Simulation summary

compound; space group; theory; bulk modulus [GPa]
BaAg2SiS4; I222; r2SCAN; 45
triclinic C₁₆H₁₆Ag₂F₆N₂O₆S₄; P1̄, #2; r2SCAN+rVV10; 16
C10H8Br2CdI2N2; P21/c; r2SCAN+rVV10; 12
rhombohedral Ba₂Sr(AsO₄)₂; R3̄m, #166; r2SCAN; 81